triclinic hafnium titanate (No. 2), Cl dopant on an O site, atomic position 2i: 0.22, 0.08, 0.88; r²SCAN with HSE06 band edges (remark: further charges may be stable); trap level E$_{t}$ − E$_{v}$ (+1/0) 3.99 eV